Simulation summary

Within r2SCAN+U, Ir<sub>2</sub>CoNiO<sub>6</sub> (space group P2/m) is found to have a maximum local moment m<sub>max</sub> of 2.52 μB, a μ<sub>0M</sub> of 0.00 T, a magnitude of the spin polarization at the Fermi level of 14 % and an energy change from FM to the most stable non-FM ordering of -39.7 meV per magnetic atom.

Within r²SCAN, NbCa<sub>3</sub>O<sub>6</sub> (space group R-3) (remark: the magnetic order is undecided) is found to have a maximum local moment m<sub>max</sub> of 0.18 μB, a μ<sub>0M</sub> of 0.08 T, a magnitude of the spin polarization at the Fermi level of 100 % and an energy change from FM to the most stable non-FM ordering of 3 meV per magnetic atom.

CuAsF5 (space group P-1) was studied in r2SCAN+rVV10, where its maximum local moment m<sub>max</sub> equals 0.76 μB, its μ<sub>0M</sub> equals 0.00 T and its energy change from FM to the most stable non-FM ordering equals -1 meV per magnetic atom.

V<sub>16</sub>Se<sub>15</sub>Br (space group Cm) was studied in r²SCAN, where its maximum local moment m<sub>max</sub> equals 2.46 μB, its μ<sub>0M</sub> equals 0.00 T and its energy change from FM to the most stable non-FM ordering equals -211 meV per magnetic atom.